Calculated properties

Ga7BN8 in Cm (at 600 K) was studied in r2SCAN meta-GGA, where its phonon frequency below which 50% of the heat is carried equals 93 cm-1 and its phonon frequency below which 90% of the heat is carried equals 197 cm-1.
Ag3Ga2P3 in P63 was studied in r2SCAN+rVV10, where its formation energy per atom equals 0.0 eV per atom.
Mn5Fe in C2/m was studied in r2SCAN meta-GGA, where its elastic stiffness C11 equals 143 GPa, its elastic stiffness C12 equals 88.3 GPa, its elastic stiffness C13 equals 31.6 GPa, its elastic stiffness C22 equals 128 GPa, its elastic stiffness C23 equals 77.0 GPa and its elastic stiffness C33 equals 153 GPa.
Within r2SCAN meta-GGA, SnVSe2 in R-3m is found to have an abs(m_spin) on V (SOC) of 1.60 μB.
Within r2SCAN meta-GGA, the (100) surface of Ti3AlC in Pm-3m (remark: on the TiAl side of (100), next to Al and Ti) is found to have a r2SCAN energy of H2 fragments coadsorbed on neighboring sites of -0.78 eV.
CuInTiSe3 in P21/m was studied in r2SCAN meta-GGA, where its elastic stiffness C11 equals 41.8 GPa, its elastic stiffness C12 equals 19.6 GPa, its elastic stiffness C13 equals 31.3 GPa, its elastic stiffness C22 equals 95.1 GPa, its elastic stiffness C23 equals 24.0 GPa and its elastic stiffness C33 equals 65.3 GPa.
ordered Mg0.5Cd0.5Te in R3m was studied in r2SCAN + spin-orbit coupling, where its r2SCAN gap with SOC equals 1.63 eV.
Ba2BeP2 in Ibam (at a temperature of 600 K) was studied in r2SCAN+rVV10, where its phonon frequency below which 50% of the heat is carried equals 45 cm-1 and its phonon frequency below which 90% of the heat is carried equals 111 cm-1.
(H3O)2LiTiF6 in C2/m was studied in r2SCAN+U+rVV10, where its hole mass parallel to the c-axis equals 36 m₀.
MnNiCuGa in F-43m was studied in r2SCAN meta-GGA, where its interband imaginary permittivity ε″ at 0.5 eV equals 20, its interband imaginary permittivity ε″ at 0.75 eV equals 8.8, its interband imaginary permittivity ε″ at 1 eV equals 9.0, its interband imaginary permittivity ε″ at 1.25 eV equals 9.6, its interband imaginary permittivity ε″ at 1.5 eV equals 14 and its interband imaginary permittivity ε″ at 2 eV equals 10.
Within HSE06 hybrid DFT, a S_O-C_Si pair in α-quartz SiO2 (remark: C_Si–S_O(-2) can rearrange into a lower defect; some electrons of C_Si–S_O(-2) may be the host's own; C_Si–S_O can rearrange into a lower defect; the host may rearrange around C_Si–S_O(-2)) is found to have a total spin moment for q = -2 of 0 μB.
Electrons in ZnAl2Se3S in P1 was studied in HSE06 + spin-orbit coupling, where its 900 K Seebeck coefficient when doped to 1e+18 carriers per cubic centimeter equals -495 μV/K, its 900 K Seebeck coefficient when doped to 1e+19 carriers per cubic centimeter equals -304 μV/K and its 900 K Seebeck coefficient when doped to 1e+20 carriers per cubic centimeter equals -167 μV/K.
Sr3LaTa2Fe2O12 in P1 (↑↓↑↓ spin stacking of (001) planes) was studied in r2SCAN meta-GGA, where its electronic DOS in a window of about ±0.4 eV centered on the Fermi energy equals 0.142 states/eV per atom, its maximum local spin moment equals 3.833 μB and its ΔE relative to the FM-initialized calculation equals -1.57 meV per Fe atom.
Within r2SCAN shifted to the HSE06 gap, Ca11Mn2N10 in Cm is found to have a refractive index in the long-wavelength limit of 2.29, an optical permittivity ε_opt of 5.26, a real part of the complex refractive index at 589 nm of 2.33, a Δn(λ → ∞) of 0.164, a Δn at 589 nm of 0.118 and a photon energy hν at the 1 per micron onset of direct absorption of 1.54 eV.
Within r2SCAN meta-GGA, Cr7Ge in C2/m is found to have a mass density of 6.75 g cm⁻³, an energy above the convex hull of competing phases of 24 meV/atom, a crystal binding energy relative to isolated atoms of 3.52 eV per atom and a DOS at the Fermi level of 0.43 per eV per atom.
Within PBEsol+DMFT at 600 K with a fixed double counting, LaNiN in P42/mmc is found to have a magnetic-ion share of the DMFT DOS at the gap edge where that share is smaller (0 if gapless or if a wide band sets the gap) of 0.00 %.
Within r2SCAN meta-GGA, Nb2Ru3Sn in Cmmm is found to have a color coordinate L* of 81, a redness (a*) of -1, a CIELAB b* of 1 and a CIELAB chroma C* of 1.
TaCu2Zn in P4mm was studied in r2SCAN meta-GGA, where its λ_dip (reflectance) equals 480 nm and its R_min at the reflectivity dip equals 39 %.
Within r2SCAN meta-GGA, Zn2SiO4-III in Pnma (at 300 K) is found to have a lattice thermal conductivity κ_L of 11 W m-1 K-1, a κ_lat without phonon-isotope scattering of 12 W m-1 K-1, a lattice thermal conductivity at a crystallite size of 100 nm of 5.5 W m-1 K-1, a lattice thermal diffusivity α_L of 4.9 mm²/s, a constant-volume volumetric heat capacity ρc_v of 2.35 MJ/(m³ K) and an anharmonic phonon line width in % of frequency (heat-capacity-weighted average) of 1.2.
Within r2SCAN with HSE06 band edges, Ca vacancy in parawollastonite (CaSiO3) in P21/c (site 4e at 0.03 0.12 0.25) is found to have a (2+/+) level relative to the valence band maximum of 0.83 eV, a (2+/+) level's depth below the conduction band minimum of 5.88 eV, a (-/2-) level relative to the valence band maximum of 2.51 eV and a (-/2-) level's depth below the conduction band minimum of 4.20 eV.
The (110) surface plane of α-PbO2-type MgF2 (terminated by F over Mg) was studied in r2SCAN meta-GGA, where its outward displacement of the outermost F atoms relative to the slab centre equals 0.36 Å.
BaAg2Sb2 in P4/nmm was studied in r2SCAN+rVV10, where its unscreened Drude plasma energy equals 4.19 eV, its unscreened plasma energy (minimum over polarisation directions) equals 2.09 eV, its lowest volume plasmon energy E_p equals 1.69 eV, its above-plasmon transparency window width equals 0.00 eV, its solar absorptance of an opaque sample equals 51 % and its fraction of daylight transmitted by a 10-nm-thick film equals 33 %.
Pr6N3S4Cl in Pnma was studied in r2SCAN meta-GGA, where its energy offset between the first and second valence bands equals 0.00 eV.
Ca3SnSe4 in Cmmm was studied in PET-OMAD-S (machine-learned potential), where its volume equals 26 Å^3/atom.